Simulation summary

- NaCaBi (space group P-62m): r²SCAN+rVV10 energy above hull 0.0 meV/atom, cohesive energy 2.80 eV/atom, density 5.02 g/cm³, formation energy with spin-orbit coupling -0.816 eV/atom